First-principles data

According to r2SCAN, NbInF3 (Pm-3m) has a cell volume of 79.24 Å³, a number of atoms in the cell of 5 and a volume per atom of 15.85 Å³.